Simulation summary

compound; symmetry; method; remark; quasiparticle mass renormalization
HfTaNb2N4; P4mm; PBEsol+DMFT; doubtful: differences from other cells or methods may come from unequal k-meshes, smearings or other settings; 1.071